First-principles data

crystal	space group	system	theory	remark	result	expt.
Sn<sub>2</sub>ZnBa<sub>2</sub>	C2/m	-	r2SCAN meta-GGA	-	R(450 nm) 44 %; R(550 nm) 46 %; R(633 nm) 45 %; R(650 nm) 45 %	-
CdTe–InSb heterointerface grown on CdTe(110)	-	-	HSE06 + spin-orbit coupling	-	valence band offset E<sub>v</sub>(CdTe) − E<sub>v</sub>(InSb) -0.709 eV; calculated band gap of CdTe 1.266 eV; calculated band gap of InSb 0.076 eV	the interface of InSb with CdTe: valence band offset = 0.87 eV (InSb's edge is the higher)
ZnMg<sub>3</sub>Se<sub>4</sub>	Cm	-	DFT (PBEsol)	-	total (electronic + ionic) dielectric constant 8.1	-
Y3ONTe2	Pnma	-	r2SCAN meta-GGA	-	rms vibrational amplitude of Y in the a direction at 298 K 0.087 Å; u<sub>rms</sub>(Y) along b at 298 K 0.083 Å; 298 K rms displacement ⟨u_c²⟩^(1/2) of yttrium atoms 0.084 Å; rms vibrational amplitude of O in the a direction at 298 K 0.090 Å; u<sub>rms</sub>(O) along b at 298 K 0.078 Å; 298 K rms displacement ⟨u_c²⟩^(1/2) of oxygen atoms 0.084 Å	-
Sn<sub>3</sub>Ru<sub>4</sub>Sc	Im-3m	-	r2SCAN meta-GGA	-	mean atomic volume 16.2 Å^3/atom	-
Al<sub>22</sub>Mg<sub>7</sub>O<sub>40</sub>	Cm	-	r2SCAN meta-GGA	-	stiffness coefficient c<sub>11</sub> 374 GPa; stiffness coefficient c<sub>12</sub> 129 GPa; stiffness coefficient c<sub>13</sub> 98.0 GPa; stiffness coefficient c<sub>22</sub> 396 GPa; stiffness coefficient c<sub>23</sub> 98.3 GPa; stiffness coefficient c<sub>33</sub> 416 GPa	-
NpNaCs<sub>2</sub>Br<sub>6</sub>	Fm-3m	-	r2SCAN+rVV10	-	effective valence band density of states (300 K) 1e+21 cm^-3; energy offset ΔE to the next same-spin valence band 0.00 eV; separation of the valence-band edges of the two spin channels 2.09 eV	-
Sc4AuInC2	P-6m2	-	r2SCAN meta-GGA	-	CIE L* 76; a* -5; b* coordinate in CIELAB colour space 3; chroma C* 5	-
AlIr<sub>2</sub>Ca<sub>2</sub>	Immm	+0.75% [001] uniaxial strain	r2SCAN meta-GGA	-	mean atomic volume 20.6 Å^3/atom	-
TaBa<sub>2</sub>O<sub>3</sub>N	Cmcm	-	r2SCAN + spin-orbit coupling	-	undoped conductivity σ divided by scattering time τ at 900 K 0.0025 ×10¹⁸ per Ω m s	-
MoLaO<sub>4</sub>F	C2/m	-	r2SCAN meta-GGA	-	La 5d PDOS per atom integrated over occupied states 1.0; centroid of the occupied La 5d PDOS (E<sub>VBM</sub> = 0) -2.46 eV; La 4f PDOS per atom integrated over occupied states 0.2; centroid of the occupied La 4f PDOS (E<sub>VBM</sub> = 0) -1.53 eV; Mo 4d PDOS per atom integrated over occupied states 3.4; centroid of the occupied Mo 4d PDOS (E<sub>VBM</sub> = 0) -3.35 eV	-
Sr2MgGe2O7	P-421m	O vacancy, site 2c at 0 0.5 0.82, in the growth that favours it most	r2SCAN with HSE06 band edges	further charges may be stable	E<sub>f</sub>(q = +1, E<sub>F</sub> = E<sub>VBM</sub>) -1.15 eV; E<sub>f</sub>(q = 0, E<sub>F</sub> = E<sub>VBM</sub>) 0.61 eV	-
Mg<sub>2</sub>Rb<sub>4</sub>IClBr<sub>6</sub>	C2/m	-	HSE06 hybrid DFT	-	ΔE<sub>f</sub> -1.81 eV atom⁻¹	-
Ir<sub>2</sub>Sr<sub>3</sub>Ge<sub>3</sub>	Cmcm	-	r2SCAN meta-GGA	-	calculated band-gap energy (incl. SOC) 0.00 eV	-
FeRb<sub>2</sub>Se<sub>3</sub>	Cmcm	-	HSE06 hybrid DFT	-	calculated VBM–CBM gap 0.00 eV	-
TiCrPdO<sub>6</sub>	P4<sub>2</sub>nm	-	r2SCAN meta-GGA	-	⟨ω<sub>ph</sub>⟩ 397 cm⁻¹; first-moment Debye temperature 762 K; maximum phonon gap 29 cm⁻¹; zero-point vibrational energy (ZPVE) 73.9 meV atom⁻¹; constant-volume specific heat (Cv, 298 K) 0.542 kJ/(kg K)	-
Ag<sub>3</sub>SbSe<sub>2</sub>S<sub>2</sub>	C2	-	r2SCAN+rVV10 and r2SCAN	-	stiffness coefficient c<sub>44</sub> 14.2 GPa; stiffness coefficient c<sub>55</sub> 10.0 GPa; stiffness coefficient c<sub>66</sub> 19.9 GPa; stiffness coefficient c<sub>15</sub> -9.0 GPa; stiffness coefficient c<sub>25</sub> -1.9 GPa; stiffness coefficient c<sub>35</sub> 1.8 GPa	-
TaOI<sub>2</sub>	C2/m	calculated at 300 K	r2SCAN+rVV10	-	a-axis lattice thermal conductivity 1.8 W/m·K; lattice thermal conductivity along the b axis 25 W/m·K; lattice thermal conductivity κ<sub>l</sub> in the c direction 13 W/m·K	-
fluorite-type Al<sub>2</sub>Au	-	point defect Na<sub>Al</sub>, doped with 12.5% sodium	r2SCAN meta-GGA	-	N(E) within ~0.4 eV of E<sub>F</sub> 0.321 states/eV per atom	-
Nb2W2Mo3	C2/m	-	HSE03+SOC	-	N(E) within ~0.2 eV of E<sub>F</sub> 0.416 states/eV per atom	-
Al<sub>2</sub>AsP	P-4m2	point defect As<sub>Al</sub>	r2SCAN with HSE06 band edges	-	luminescence band width at room temperature for capture of a hole by the defect with charge 0 0.23 eV	-
diamond-cubic Ge	Fd-3m	-	HSE06 with spin-orbit coupling where it matters	-	CBM effective mass 0.12 m_0	electron mass = 0.082 m_e (light electrons (smaller of two masses))
LiNaC<sub>12</sub>	Pmmm	-	r2SCAN meta-GGA	-	ΔE<sub>f</sub> 0.01 eV atom⁻¹	-
C<sub>28</sub>H<sub>12</sub>F<sub>2</sub>I<sub>2</sub>N<sub>4</sub>S<sub>12</sub>	P-1	-	r2SCAN+rVV10	-	S 3p PDOS per atom integrated over occupied states 3.7; barycentre of the filled part of the S 3p band referenced to the Fermi energy -4.98 eV; I 5p PDOS per atom integrated over occupied states 4.7; barycentre of the filled part of the I 5p band referenced to the Fermi energy -3.30 eV; F 2p PDOS per atom integrated over occupied states 5.0; barycentre of the filled part of the F 2p band referenced to the Fermi energy -7.16 eV	-
MnTlCl<sub>4</sub>	Cccm	-	r2SCAN+U+rVV10	-	energy above the hull (EAH) 156 meV atom⁻¹; ρ<sub>calc</sub> 3.06 g/cm³; formation energy with SOC -1.123 eV atom⁻¹	-
Zr<sub>2</sub>Cs<sub>3</sub>P<sub>5</sub>S<sub>18</sub>	Cc	-	HSE06 hybrid DFT	-	calculated VBM–CBM gap 2.91 eV	-
SnAu<sub>2</sub>Ba<sub>2</sub>SbGe<sub>4</sub>	Amm2	-	optB86b-vdW	-	N(E) within ~0.2 eV of E<sub>F</sub> 0.329 states/eV per atom	-
Ni<sub>3</sub>Si<sub>4</sub>	R-3m	-	r2SCAN meta-GGA	-	shear modulus G 68.8 GPa; E 183 GPa; lateral contraction ratio ν 0.33; ρ<sub>calc</sub> 5.36 g/cm³; bulk modulus B 175 GPa; A<sub>U</sub> 1.9	-
Sn<sub>5</sub>Zn<sub>3</sub>Ir<sub>2</sub>	C2/c	compare: mixture	RPBE	-	V<sub>RPBE</sub> 22.15 Å^3/atom; RPBE formation energy -0.194 eV atom⁻¹	-
IrCoAgF<sub>6</sub>	P-31c	-	r2SCAN+U	-	298 K rms displacement ⟨u_c²⟩^(1/2) of silver atoms 0.114 Å; rms thermal displacement of Ag atoms normal to the c axis at 298 K 0.128 Å; 298 K rms displacement ⟨u_c²⟩^(1/2) of cobalt atoms 0.154 Å; rms thermal displacement of Co atoms normal to the c axis at 298 K 0.099 Å; 298 K rms displacement ⟨u_c²⟩^(1/2) of iridium atoms 0.128 Å; rms thermal displacement of Ir atoms normal to the c axis at 298 K 0.094 Å	-
ZrHfS<sub>4</sub>	P-3m1	-	r2SCAN+D3(BJ)	-	calculated VBM–CBM gap 1.20 eV	-
C<sub>14</sub>H<sub>12</sub>BBrN<sub>2</sub>O<sub>2</sub>	C2/m	-	r2SCAN+rVV10	-	EFG tensor eigenvalue V<sub>zz</sub> for B 2.98 ×10²¹ V/m²; η<sub>Q</sub>(B) 0.33; magnitude of the B quadrupole coupling constant 2.93 MHz; position of the highest-frequency peak in the boron NQR spectrum 1.49 MHz; EFG tensor eigenvalue V<sub>zz</sub> for O 9.40 ×10²¹ V/m²; η<sub>Q</sub>(O) 0.09	-